Electrons in GeAs2Se4 in R-3m was studied in HSE06 + SOC, where its (PF/τ)_max (300 K, abs(S) ≥ 100 μV/K) equals 8.0 ×10¹⁰ W/(m K² s).
K in Im-3m was studied in r2SCAN+rVV10, where its effective isotropic shear modulus μ equals 1.32 GPa, its isotropic Young's modulus equals 3.53 GPa, its Poisson's ratio (polycrystalline average) equals 0.336, its elastic stiffness coefficient c<sub>11</sub> equals 4.2 GPa, its elastic stiffness coefficient c<sub>12</sub> equals 3.3 GPa and its elastic stiffness coefficient c<sub>13</sub> equals 3.3 GPa. In the lab, K (Im-3m) shows a shear modulus of 1.3 GPa (bcc), a Young's modulus of 3.4 GPa, a Poisson's ratio of 0.35 (bcc, 298 K, annealed), a C11 of 3.71 GPa (bcc, single crystal, 295 K) and a C12 of 3.3 GPa (single crystal).
Within PET-OMat-S (machine-learned potential), chalcopyrite CuGaTe2 in I-42d (+2% uniaxial strain along [100]) is found to have a lowest optical phonon frequency at Γ (imaginary shown as negative) of 52.90 cm-1.
a (010)-oriented NiTh<sub>3</sub>N<sub>2</sub> surface in Cmcm (non-spin-polarized) was studied in r2SCAN, where its specific surface energy equals 1.0 J m-2.
Within r2SCAN+rVV10, a (010)-oriented Li<sub>2</sub>SnTe<sub>3</sub> surface in Cmc2<sub>1</sub> is found to have a specific surface energy of 0.3 J m-2.
Within r2SCAN+rVV10 with HSE06 band edges, Fm-3m SnTe(110) on I41/amd YPO4(100) is found to have a valence band lineup (SnTe measured from YPO<sub>4</sub>) of 4.59 eV and a conduction band lineup (SnTe measured from YPO<sub>4</sub>) of -3.02 eV.
Within r2SCAN, the Ba–Sc complex (BaHf–ScHf) in monoclinic HfO<sub>2</sub> in P2<sub>1</sub>/c (remark: the host may rearrange around Ba_Hf–Sc_Hf(0); the host may rearrange around Ba_Hf–Sc_Hf(-1)) is found to have a (0/-) charge transition level above the VBM of 0.25 eV.
Ca<sub>2</sub>NiSi<sub>2</sub> in C2/m was studied in r2SCAN, where its mean atoms-in-molecules (AIM) charge on Ca equals 1.34 e, its mean atoms-in-molecules (AIM) charge on Ni equals -0.86 e and its mean atoms-in-molecules (AIM) charge on Si equals -0.91 e.
Y<sub>4</sub>TiRh<sub>5</sub> in P4/mmm was studied in r2SCAN, where its free-carrier plasma frequency equals 3.86 eV, its √⟨v_F²⟩ equals 4.38 ×10⁵ m/s, its resistivity–mean free path product (ρλ) equals 15.8 ×10⁻¹⁶ Ω m², its minimum unscreened plasma frequency equals 3.72 eV, its ω<sub>p</sub>,max equals 4.12 eV and its figure of merit ρλ along the optimal transport axis equals 13.2 ×10⁻¹⁶ Ω m².
Within r2SCAN, a (103)-oriented EuRu<sub>2</sub>Si<sub>2</sub> surface in I4/mmm (top layer Ru, then Si) is found to have a workfunction of 4.0 eV.
amorphous Nb93La7 oxide was studied in r2SCAN+rVV10 (remark: a learned potential made the glass), where its average cation coordination number equals 5.744, its average bond length d<sub>avg</sub> equals 2.002 Å and its ΔE<sub>f</sub> equals -2.903 eV atom⁻¹.
Nd<sub>2</sub>CuO<sub>4</sub> in Cmce was studied in HSE06 (remark: 4f levels left out), where its calculated lowest direct bandgap equals 3.53 eV.